Calculated properties

Q: What does r2SCAN + SOC give for n-type carriers in DyLiS2 (space group R-3m)?
A: The Seebeck coefficient at 900 K (doping 1e+18 per cm³) is -660 μV/K, the Seebeck coefficient at 900 K (doping 1e+19 per cm³) is -462 μV/K, the Seebeck coefficient at 900 K (doping 1e+20 per cm³) is -268 μV/K and the Seebeck coefficient at 900 K (doping 1e+21 per cm³) is -104 μV/K.

Q: What does PBEsol give for a (11-20)-oriented Zr2Se surface (space group P6_3/mmc) (3.5 Å thick layer)?
A: The density of states within about 0.2 eV of the Fermi level is 1.230 states/eV per atom.